| formula | space group | case | functional | remark | result |
|---|---|---|---|---|---|
| BaSb2O6 (barium metaantimonate) | P-31m, No. 162 | silicon-for-antimony substitution | HSE06 hybrid DFT | - | transition level above valence band (0/-1) 1.71 eV; transition level below conduction band (0/-1) 3.12 eV |
| FePaTcO6 | P-31c, No. 163 | - | HSE06 hybrid DFT | - | sizes of the largest moments within atomic spheres (Fe) 4.07 μB; sizes of the largest moments within atomic spheres (Tc) 1.61 μB |
| sulvanite-type copper tantalum sulfide | P-43m, No. 215 | phosphorus-for-sulfur substitution, in the growth that favours it most | r2SCAN with HSE06 band edges | further charges may be stable | formation energy with Fermi level in mid gap 0.92 eV |
| C18H20CoN4O6 | P-1, No. 2 | - | r2SCAN+rVV10 | - | energy above hull 137 meV/atom; cohesive energy 4.98 eV/atom; density 1.71 g/cm³ |
| ordered Hg0.5Zn0.5Se | Pna21, No. 33 | electrons in the conduction band | r2SCAN + SOC | The undoped crystal's own electrons and holes change the coefficient by 10 μV/K or more up to 10¹⁸ per cm³ at 900 K, and the second set's often at heavier doping and lower temperature too. Those values hang on the gap, and on giving electrons and holes the same relaxation time. r2SCAN usually makes a gap too narrow. HSE06 gives these bands a gap of 0.97 eV | Seebeck coefficient at 600 K (doping 1e+18 per cm³) -235 μV/K; Seebeck coefficient at 600 K (doping 1e+19 per cm³) -94 μV/K |
| TiNiRhGe | I-4m2, No. 119 | - | r2SCAN meta-GGA | - | unscreened plasma energy of free electrons 1.81 eV; least unscreened plasma energy over polarisations 1.39 eV; lowest plasmon 17.66 eV; sunlight absorbed by an opaque piece 45 %; daylight through a 10 nm film 17 %; width of hyperbolic range 0.00 eV |
| Ba2MnTeSe2 | Pnma, No. 62 | at 300 K | r2SCAN+rVV10 | - | lattice thermal conductivity (a) 1.6 W/(m K); lattice thermal conductivity (b) 2.1 W/(m K); lattice thermal conductivity (c) 1.4 W/(m K) |
| HfB2/CdTe (110) contact | - | - | r2SCAN meta-GGA | - | interface energy 1.86 J/m² |